AlB2-type magnesium diboride, Ti-on-Mg substitution, 1 of 8 replaced by hybrid DFT (HSE06) → substitution energy E_sub -2.43 eV
InClBr2 (space group P1), I substituting for Cl (site 2 of 2), 1 in 8 by MACE-MPA-0+D3(BJ) (machine-learned potential) → substitution energy E_sub 0.68 eV
antifluorite dimagnesium silicide, Sn-on-Si substitution, 1 of 16 replaced by DFT (PBEsol) → substitution energy E_sub -0.01 eV
rhombohedral ordered In0.75Ga0.25P (space group #160), Se-on-P substitution (site 4 of 8), 1 of 24 replaced by SG4 (remark: doubtful: it includes the strain energy of another functional's geometry) → substitution energy E_sub 0.20 eV
MoNiCu2 (space group P4mm), Zn substituting for Ni, 1 in 8 by PET-OMat-S (machine-learned potential) → substitution energy E_sub 0.08 eV
tetragonal SrMg2Rh2 (space group #139), Pb-on-Mg substitution, 1 of 10 replaced by DFT (LDA) (remark: doubtful: it includes the strain energy of another functional's geometry) → substitution energy E_sub -0.30 eV
trigonal InGa5S6 (space group #156), Zn-on-In substitution, 1 of 4 replaced by MACE-MPA-0+D3(BJ) (machine-learned potential) → substitution energy E_sub 0.07 eV
wolframite-type scandium orthotantalate, Mo-on-Ta substitution, 1 of 4 replaced by BEEF-vdW (remark: doubtful: it includes the strain energy of another functional's geometry) → substitution energy E_sub 3.95 eV
delta′-Ti2N (space group I41/amd), In substituting for Ti, 1 in 20 by DFT (PBEsol) → substitution energy E_sub 3.54 eV
AlB2-type zirconium boride (space group #191), Nb-on-Zr substitution, 1 of 8 replaced by AM05 (remark: doubtful: it includes the strain energy of another functional's geometry) → substitution energy E_sub 0.86 eV
tetragonal ZrSe2 (zirconium(IV) selenide) (space group #129), As-on-Se substitution (8-fold site), 1 of 16 replaced by r2SCAN+D3(BJ)+SOC → substitution energy E_sub 1.17 eV
YRu2Ga2B (space group P4/mmm), Cu substituting for Ru, 1 in 8 by PET-OMat-S (machine-learned potential) → substitution energy E_sub 1.50 eV
trigonal K2BaTa3O9 (space group #164), W-on-Ta substitution (site 2 of 2), 1 of 6 replaced by DFT (r2SCAN) → substitution energy E_sub 2.99 eV
tetragonal TiTa2Sb (space group #131), Hf-on-Ti substitution, 1 of 8 replaced by SevenNet-0 (machine-learned potential) → substitution energy E_sub 0.14 eV
cubic Ta3W5 (space group #229), Zr-on-Ta substitution, 1 of 12 replaced by MACE-MPA-0 (machine-learned potential) → substitution energy E_sub 0.85 eV
orthorhombic ZrI2Cl (space group #38), Br-on-I substitution (site 2 of 3), 1 of 16 replaced by r2SCAN+SOC (remark: doubtful: it includes the strain energy of another functional's geometry) → substitution energy E_sub -0.60 eV
monoclinic ordered AlAs0.8Sb0.2 (space group #8), Ge-on-As substitution (site 2 of 2), 1 of 12 replaced by DFT (LDA) (remark: doubtful: it includes the strain energy of another functional's geometry) → substitution energy E_sub 1.67 eV
cubic RhZnSn (space group #216), Ni-on-Zn substitution, 1 of 8 replaced by DFT (PBEsol) → substitution energy E_sub 0.76 eV
MgScNb2N4 (space group P2/m), O substituting for N (next to 2 Mg, 3 Nb and 1 Sc), 1 in 16 by MS-PBEl (remark: doubtful: it includes the strain energy of another functional's geometry) → substitution energy E_sub -2.78 eV
triclinic Ga2AlB3As6 (space group #1), P-on-As substitution (site 5 of 6), 1 of 24 replaced by DFT (r2SCAN) → substitution energy E_sub -0.32 eV
triclinic Sr2AlGeAs (space group #2), Sn-on-Ge substitution, 1 of 6 replaced by DFT (LDA) (remark: doubtful: it includes the strain energy of another functional's geometry) → substitution energy E_sub -0.09 eV
tetragonal Zr3Zn4Se (space group #140), Mg-on-Zn substitution, 1 of 16 replaced by hybrid DFT (HSE06) → substitution energy E_sub 0.76 eV
SnSiTe3 (space group P-1), As substituting for Te (site 2 of 3), 1 in 18 by vdW-DF3-opt1 (remark: doubtful: it includes the strain energy of another functional's geometry) → substitution energy E_sub 0.88 eV
orthorhombic KCuS (space group #62), Cd-on-Cu substitution, 1 of 8 replaced by DFT (PBEsol) → substitution energy E_sub 1.25 eV
monoclinic Y5ScSb6 (space group #12), Sn-on-Sb substitution (site 2 of 2), 1 of 18 replaced by DFT (r2SCAN) → substitution energy E_sub 1.54 eV
monoclinic K2NaInP2 (space group #15), S-on-P substitution, 1 of 8 replaced by MACE-MPA-0 (machine-learned potential) → substitution energy E_sub -1.14 eV
orthorhombic Ca2TiNi3As4 (space group #21), Sb-on-As substitution (site 2 of 3), 1 of 12 replaced by SevenNet-l3i5 (machine-learned potential) → substitution energy E_sub 0.58 eV
cubic La5Ru3Ga2 (space group #199), Pb-on-Ga substitution, 1 of 8 replaced by DFT (r2SCAN) (remark: doubtful) → substitution energy E_sub 0.30 eV
Cd5ZnSe6 (space group P1), Al substituting for Cd (site 1 of 5), 1 in 10 by DFT (PBEsol) → substitution energy E_sub 0.40 eV
monoclinic Sc8As4S3 (space group #12), W-on-Sc substitution (next to 2 As and 3 S), 1 of 16 replaced by vdW-DF2 (remark: doubtful: it includes the strain energy of another functional's geometry) → substitution energy E_sub 4.77 eV
Ba2RuRhGe2 (space group P-4m2), Ni substituting for Rh, 1 in 4 by PET-OMat-S (machine-learned potential) → substitution energy E_sub 0.83 eV
tetragonal Ba2Nb5O9 (space group #123), La-on-Ba substitution, 1 of 4 replaced by DFT (LDA) (remark: doubtful: it includes the strain energy of another functional's geometry) → substitution energy E_sub 0.51 eV